First-principles data

Crystal, Space group, Functional, Magnetic moment per formula unit [μB]
VRe2Mn, Fm-3m, DFT-r2SCAN, 2.23